r2SCAN+U gives BaScCr2O8 (#164) a hull distance of 70 meV atom⁻¹, a density of states at the Fermi energy of 0.41 per eV per atom, a bare linear specific-heat coefficient γb of 11.5 mJ/(mol K²) and a mass per unit volume of 3.57 g/cm3. DFT-r2SCAN gives Y2CoRhB2N2 (#115) a hull distance of 1 meV atom⁻¹, an E_coh of 6.27 eV/atom, a density of states at the Fermi energy of 0.20 per eV per atom, a bare linear specific-heat coefficient γb of 3.76 mJ/(mol K²) and a mass per unit volume of 6.79 g/cm3. PET-OMAD-S (machine-learned potential) gives MoSi2-type FeAl2 (#139) an entropy at 298.15 K of 63.09 J/(mol K). DFT-r2SCAN gives Sc2Pd9Sb (#123) a hull distance of 3 meV atom⁻¹, an E_coh of 4.68 eV/atom, a density of states at the Fermi energy of 0.19 per eV per atom, a bare linear specific-heat coefficient γb of 5.4 mJ/(mol K²), a mass per unit volume of 10.21 g/cm3 and a formation energy with SOC of -0.712 eV/atom. PBEsol+DMFT gives RuCo3Ag (#160) (pressure: 2 GPa) a Sommerfeld coefficient γ of 56.25 mJ/(mol K²). DFT-r2SCAN predicts that Sr3Cu3Si (#12) has a hull distance of 72 meV atom⁻¹, an E_coh of 3.27 eV/atom, a density of states at the Fermi energy of 0.46 per eV per atom, a bare linear specific-heat coefficient γb of 7.63 mJ/(mol K²) and a mass per unit volume of 4.47 g/cm3. PBEsol+DMFT gives Ti2Rh (#227) a Sommerfeld coefficient γ of 19.041 mJ/(mol K²). In the lab, Ti2Rh (phase not stated) shows a Sommerfeld coefficient of 4.74 mJ/(mol K²) (low-temperature specific heat). r2SCAN+rVV10 gives La8Si3Te4S (R-3m) a hull distance of 9 meV atom⁻¹, an E_coh of 5.43 eV/atom, a density of states at the Fermi energy of 0.33 per eV per atom, a bare linear specific-heat coefficient γb of 12.5 mJ/(mol K²), a mass per unit volume of 5.71 g/cm3 and a formation energy with SOC of -1.587 eV/atom. PBEsol+DMFT gives Fe4Zn3 (#139) a Sommerfeld coefficient γ of 82.46 mJ/(mol K²). DFT-r2SCAN gives Zn4B6O12Te (#217) a vibrational contribution to the entropy at 50 K of 18 J/(mol K), a vibrational contribution to the entropy at 100 K of 71 J/(mol K), a vibrational contribution to the entropy at 200 K of 193 J/(mol K), a vibrational contribution to the entropy at 298 K of 306 J/(mol K), a vibrational contribution to the entropy at 600 K of 596 J/(mol K) and a vibrational contribution to the entropy at 1000 K of 856 J/(mol K). PBEsol+DMFT gives MnCo3Pd (#44) ((010) biaxial strain, ε = -2.4%) a Sommerfeld coefficient γ of 54.75 mJ/(mol K²). DFT-r2SCAN gives AuSn4 with Co on 2 of 4 Au sites a relative volume change upon formation from the pure elements of -4.66 %, an enthalpy of formation from the elements of -0.0522 eV/atom and an energy relative to competing phases of 0.0016 eV/atom. r2SCAN, harmonic gives Cu2SiTe2Se (#36) an upper-to-lower edge frequency ratio of the lowest phonon band gap (r2SCAN, 1 if no gap) of 1.42, a zero-point energy EZP from r2SCAN phonons of 29.1 meV atom⁻¹ and an entropy of lattice vibrations at 298 K at the r2SCAN level of 223.2 J/(mol K). DFT-r2SCAN gives RhPtP (#54) a hull distance of 72 meV atom⁻¹, an E_coh of 5.43 eV/atom, a density of states at the Fermi energy of 0.39 per eV per atom, a bare linear specific-heat coefficient γb of 2.73 mJ/(mol K²), a mass per unit volume of 12.4 g/cm3 and a formation energy with SOC of -0.576 eV/atom. DFT-r2SCAN predicts that MgAgZnGa2 (#63) has a hull distance of 99 meV atom⁻¹, an E_coh of 2.36 eV/atom, a density of states at the Fermi energy of 0.27 per eV per atom, a bare linear specific-heat coefficient γb of 3.15 mJ/(mol K²) and a mass per unit volume of 6.41 g/cm3. DFT-r2SCAN gives Li3Ca2PtO6 (#12) a hull distance of 39 meV atom⁻¹, an E_coh of 4.67 eV/atom, a density of states at the Fermi energy of 0.21 per eV per atom, a bare linear specific-heat coefficient γb of 6.0 mJ/(mol K²), a mass per unit volume of 4.83 g/cm3 and a formation energy with SOC of -2.052 eV/atom.